DFT results

[r2SCAN+rVV10] Nb4SiTe4 (space group Pbam): vibrational entropy (50 K) = 34.2 J/(mol K), vibrational entropy (100 K) = 104.4 J/(mol K), vibrational entropy (200 K) = 219.6 J/(mol K), vibrational entropy (298 K) = 299.7 J/(mol K), vibrational entropy (600 K) = 450.0 J/(mol K), vibrational entropy (1000 K) = 562.5 J/(mol K)
[r2SCAN meta-GGA] monoclinic AlNbO4 (space group C2/m): vibrational entropy (50 K) = 2.4 J/(mol K), vibrational entropy (100 K) = 15.0 J/(mol K), vibrational entropy (200 K) = 52.2 J/(mol K), vibrational entropy (298 K) = 88.8 J/(mol K), vibrational entropy (600 K) = 173.4 J/(mol K), vibrational entropy (1000 K) = 244.8 J/(mol K)
[r2SCAN+U] FeGeMoO6 (space group P42nm): isochoric heat capacity (50 K) = 12.6 J/(mol K), isochoric heat capacity (100 K) = 52.2 J/(mol K), isochoric heat capacity (200 K) = 122.4 J/(mol K), isochoric heat capacity (298 K) = 162.9 J/(mol K), isochoric heat capacity (600 K) = 205.2 J/(mol K), isochoric heat capacity (1000 K) = 216.9 J/(mol K)
[PBEsol+DMFT] 1T-MoSe2: electronic heat capacity coefficient γ = 2.634 mJ/(mol K²)
[r2SCAN meta-GGA] LaRhSn3 (space group P2/m): energy above hull = 26 meV/atom, cohesive energy = 4.51 eV/atom, states at Fermi level = 0.48 per eV per atom, unenhanced Sommerfeld coefficient = 5.65 mJ/(mol K²), density = 7.73 g/cm³, formation energy with spin-orbit coupling = -0.682 eV/atom
[r2SCAN+U] Sr4MnTiO8 (space group Cmmm): isochoric heat capacity (50 K) = 42 J/(mol K), isochoric heat capacity (100 K) = 126 J/(mol K), isochoric heat capacity (200 K) = 232 J/(mol K), isochoric heat capacity (298 K) = 283 J/(mol K), isochoric heat capacity (600 K) = 329 J/(mol K), isochoric heat capacity (1000 K) = 342 J/(mol K)
[r2SCAN meta-GGA] Y4PdSeS2 (space group P2/m): energy above hull = 46 meV/atom, cohesive energy = 5.45 eV/atom, states at Fermi level = 0.47 per eV per atom, unenhanced Sommerfeld coefficient = 8.88 mJ/(mol K²), density = 5.55 g/cm³
[r2SCAN+rVV10] rock-salt SnSb (space group Fm-3m): energy above hull = 6 meV/atom, cohesive energy = 3.14 eV/atom, states at Fermi level = 0.37 per eV per atom, unenhanced Sommerfeld coefficient = 1.74 mJ/(mol K²), density = 7.02 g/cm³, formation energy with spin-orbit coupling = -0.005 eV/atom [experiment: density = 6.94 g/cm³ (B1)]